First-principles data

At the r2SCAN+rVV10 with HSE06 band edges level, monolayer GaS stacked on monolayer Mo$_{0.5}$W$_{0.5}$Se$_{2}$ (remark: this method failed a lab check: barrier for holes) shows a valence band discontinuity ΔE$_{v}$ (positive if higher in the bottom layer) of 1.37 eV.
At the SevenNet-0 (machine-learned potential) level, TaNbNi in No. 46 shows a G$_{H}$ of 35.40 GPa, a Hill-averaged Young's modulus of 100.6 GPa, a ν$_{H}$ of 0.420, a longitudinal sound speed in the polycrystalline material of 4.706 km/s, a speed of sound (shear waves, polycrystal) of 1.746 km/s and a Debye temperature (elastic) of 234.9 K.
At the r²SCAN level, Sc$_{2}$GaSi$_{2}$ in No. 127 shows a real part of the dielectric function at 633 nm of 8.2 and an ε$_{2}$ at 633 nm of 24.
According to PET-OMAD-S (machine-learned potential), Pb3Sn2S3Se2 in R3m (at 2 GPa) has a lowest Γ-point phonon frequency excluding acoustic modes (imaginary reported as negative) of 36.30 cm^-1.
At the r2SCAN+rVV10 level, KGaCl$_{4}$ in No. 52 shows a constant-volume specific heat capacity at 298 K of 0.556 J/g·K.
According to r²SCAN, La$_{6}$RuRh$_{2}$Pt in No. 146 has a DOS at E$_{F}$ with SOC of 0.49 per eV per atom and a cohesive energy with SOC of 5.14 eV atom⁻¹.
At the r²SCAN level, Ti$_{3}$CrCo$_{4}$Si$_{4}$ in No. 6 shows a highest Γ-point phonon frequency without LO–TO splitting of 462 cm^-1.
According to r²SCAN, WCoRu$_{2}$ in No. 123 has a density of 13.9 g cm⁻³.
At the HSE06 level, Te$_{2}$SO$_{7}$ in No. 31 shows a calculated direct gap E$_{g}$^dir of 5.03 eV and a calculated E$_{g}$ (with SOC) of 4.80 eV.
At the r2SCAN+rVV10 with HSE06 band edges level, rhenium replacing tungsten in ordered W$_{0.5}$Mo$_{0.5}$S$_{2}$ in No. 187 shows a (1+/0) thermodynamic transition level above the valence band edge of 1.09 eV and a donor ionization energy (1+/0) of 0.28 eV.
In the lab, Tl6SeI4 (P4/mnc) shows a band gap of 1.86 eV (tetragonal, direct). According to G₀W₀@HSE06, Tl$_{6}$SeI$_{4}$ in No. 128 (on the r2SCAN+rVV10 structure) has a calculated bandgap of 2.5 eV.
According to GGA-PBEsol, LaVO$_{4}$ in No. 88 has a C$_{33}$ of 188.9 GPa, a C$_{44}$ of 50.42 GPa, a ν$_{H}$ of 0.344, a longitudinal sound speed in the polycrystalline material of 6.114 km/s, a speed of sound (shear waves, polycrystal) of 2.978 km/s and a Debye temperature (elastic) of 421.4 K.
According to r2SCAN+rVV10 with HSE06 band edges, nitrogen replacing selenium in AgInTeSe in No. 9 (in the growth that favours it most) has a defect formation energy at the valence band maximum (q = 0) of 3.59 eV and a defect formation energy at the valence band maximum (q = -1) of 3.64 eV.
According to r2SCAN+rVV10, Rb$_{2}$Li$_{2}$PaS$_{4}$ in No. 12 has a net magnetization of 0.0 μ_B/atom.
According to r2SCAN+rVV10, Be2(AsO4)(OH)·2H2O in P21/c has a valence-band hole effective mass at an angle of 4° to c of 6.7 m₀, a m$_{h}$* along b of 9.8 m₀ and a m$_{h}$ at 4° to the (100) plane normal of 15 m₀.
At the r2SCAN+rVV10 level, C$_{10}$H$_{12}$N$_{8}$S$_{2}$Zn in No. 15 shows a ΔE$_{f}$ of 0.0 eV atom⁻¹.
According to r2SCAN+U, BaFe$_{4}$O$_{7}$ in No. 176 has a net magnetization of 0.0 μ_B/atom.
At the r2SCAN with HSE06 band edges level, hydrogen in an interstitial position in InPS$_{4}$ in No. 82 (in the growth that favours it most) shows a defect formation energy at the valence band maximum (q = +1) of -0.33 eV, a defect formation energy at the valence band maximum (q = 0) of 1.97 eV and a defect formation energy at the valence band maximum (q = -1) of 3.79 eV.
At the r2SCAN + SOC level, AlB2-type ZrB$_{2}$ in No. 191 (remark: The undoped crystal's own electrons and holes change the coefficient by 10 μV/K or more up to 10²¹ per cm³ at 300 K, up to 10²¹ at 600 K and up to 10²¹ at 900 K, and the second set's often at heavier doping and lower temperature too. Those values, of which some even have their sign reversed, hang on the overlap, and on giving electrons and holes the same relaxation time. r2SCAN can close a real gap. HSE06 gives these bands no gap) shows an intrinsic Seebeck coefficient along the a axis at 300 K of -11 μV K⁻¹, an intrinsic Seebeck coefficient along the a axis at 600 K of -22 μV K⁻¹, an intrinsic Seebeck coefficient along the a axis at 900 K of -32 μV K⁻¹, a c-axis Seebeck coefficient α$_{c}$ (undoped, T = 300 K) of -11 μV K⁻¹, a c-axis Seebeck coefficient α$_{c}$ (undoped, T = 600 K) of -23 μV K⁻¹ and a c-axis Seebeck coefficient α$_{c}$ (undoped, T = 900 K) of -34 μV K⁻¹.
According to r2SCAN+rVV10, CsAg2TcCl8 in P-1 has an EFG tensor eigenvalue V$_{zz}$ for Cs of 5.84 ×10²¹ V/m², a (V$_{xx}$ − V$_{yy}$)/V$_{zz}$ at the Cs site of 0.38, a Cs quadrupolar coupling constant C$_{Q}$ (absolute value) of 0.484 MHz, a frequency of the uppermost Cs NQR line of 0.102 MHz, an EFG tensor eigenvalue V$_{zz}$ for Ag of 3.05 ×10²¹ V/m² and a (V$_{xx}$ − V$_{yy}$)/V$_{zz}$ at the Ag site of 0.97.
According to r²SCAN, Mg$_{2}$Pd$_{3}$Al in No. 65 has a DOS(E$_{F}$) of 0.38 per eV per atom.
At the r2SCAN shifted to the HSE06 gap + SOC level, RaSrTe$_{2}$ in No. 166 shows a refractive index perpendicular to the c axis at 589 nm of 2.49 and an index of refraction for c-polarized light (589 nm) of 2.51.
At the r²SCAN level, La2ZnTi2O8 in P-4m2 shows a 5d orbital population per La atom (occupied states) of 1.1, an occupied La 5d band centre relative to the VBM of -2.17 eV, a 4f orbital population per La atom (occupied states) of 0.2, an occupied La 4f band centre relative to the VBM of -1.30 eV, a 3d orbital population per Zn atom (occupied states) of 9.9 and an occupied Zn 3d band centre relative to the VBM of -5.07 eV.
According to GGA-PBEsol, LaNd$_{2}$SnO in No. 123 (+2% biaxial strain in the (001) plane) has a unit-cell edge length a of 4.956 angstrom, a c-axis lattice parameter of 4.936 angstrom, a density of 7.699 g cm⁻³, a nearest-neighbor distance averaged over all atoms of 2.678 angstrom, a shortest bond length from O to its first coordination sphere of 2.468 angstrom and a largest O–ligand distance in the first coordination shell of 2.478 angstrom.
At the r²SCAN level, Y$_{3}$RhPt$_{2}$Al$_{2}$Sn in No. 38 shows a 4d orbital population per Y atom (occupied states) of 2.1, an Y 4d-band center vs. E$_{F}$ (occupied states) of -2.68 eV, a 4d orbital population per Rh atom (occupied states) of 8.5, a Rh 4d-band center vs. E$_{F}$ (occupied states) of -2.66 eV, a 5d orbital population per Pt atom (occupied states) of 9.0 and a Pt 5d-band center vs. E$_{F}$ (occupied states) of -3.61 eV.
At the r²SCAN level, a (21-1)-oriented Zr$_{5}$N$_{2}$ surface in No. 15 shows a surface energy γ of 2.0 J m⁻².
According to r2SCAN+rVV10, MnAuTe4 in C2/m has a magnetic moment at the Mn site of 3.90 Bohr magnetons.
According to r2SCAN+rVV10, melt-quenched amorphous aluminum calcium oxynitride (Ca/(Al+Ca) = 0.2, N/(N+O) = 0.41) (remark: a learned potential made the glass) has a Born effective charge averaged over Al atoms of 2.55 e, a Born effective charge averaged over Ca atoms of 2.39 e, a Born effective charge averaged over N atoms of -2.35 e and a Born effective charge averaged over O atoms of -2.05 e.
According to r²SCAN, CuZnGePN$_{4}$ in No. 82 (temperature: 300, grain: 20) has a c-axis lattice thermal conductivity at 300 K from the Boltzmann transport equation with r2SCAN of 16.58 W/m-K.
At the HSE06 level, PbFeCr$_{2}$F$_{8}$ in No. 2 shows a largest sphere-integrated Fe moment magnitude of 3.48 Bohr magnetons and a largest sphere-integrated Cr moment magnitude of 3.07 Bohr magnetons.
According to r²SCAN, GeHfO3 in R3m has a directional harmonic mean hole mass ⟨1/m$_{h}$*⟩⁻¹ of 1.481 m₀.
According to r²SCAN, ordered SrGa$_{0.25}$Al$_{0.75}$ in No. 25 has a Sr-4d N(E$_{F}$) per eV per Sr atom of 0.56, a Ga-4s N(E$_{F}$) per eV per Ga atom of 0.018, a Ga-4p N(E$_{F}$) per eV per Ga atom of 0.86 and an Al-3p N(E$_{F}$) per eV per Al atom of 0.85.